## NaLi2As (R3m)
DFT-PBEsol results
unit cell volume (hexagonal axes): 247.6 Å³
number of formula units Z: 3

## YNbSe4 (C2/c)
DFT-HSE06 results
unit cell volume (24 atoms): 592.1 Å³

## KF (Fm-3m)
DFT (LDA) results
unit cell volume (Z = 4): 137.1 Å³

## MnCoGe2 (C2/m)
MACE-MPA-0 (machine-learned potential) results
unit cell volume (16 atoms): 218.3 Å³

## Ti2SeTe3 (P3m1)
r2SCAN+rVV10 results
unit cell volume: 161.1 Å³
number of atoms in the cell: 6

## MoPdNi4 (F-43m)
MS-PBEl results
unit cell volume (Z = 4): 281.8 Å³

## AgZn2InTe4 (Pmn21)
r2SCAN+rVV10 results
unit cell volume (Z = 2): 490.9 Å³
volume per atom: 30.68 Å³

## zirconium titanate (P21)
DFT-PBE results
unit cell volume (12 atoms): 131.7 Å³